First-principles data

Calculations on the La-Zn-In-Al compound La₂Zn₃InAl₄ (space group P-4m2) with DFT (r2SCAN) yield a mean interband ε″ (800–2500 nm) of 37.
Calculations on Co₃Ga₃Ge (cobalt gallium germanide) (space group R-3m) with DFT (r2SCAN) yield a mean interband ε″ (800–2500 nm) of 18.